Compound; Space group; Method; Density [g/cm³]; Energy above competing phases [meV/atom]; Cohesive energy [eV/atom]
rhombohedral Ba2LaSbO6; R-3; r2SCAN; 6.49; -78; 5.62